Calculated properties

When NpSm3Rb4S8 [R-3m, No. 166] is calculated with r²SCAN+rVV10, the cell volume V (hexagonal axes, 48 atoms) is 1357 Å³.

We ran DFT (PBE) on Rh2NbSc [Fm-3m, No. 225] and found that its cell volume is 264.5 Å³, its number of formula units Z is 4 and its volume per atom is 16.53 Å³.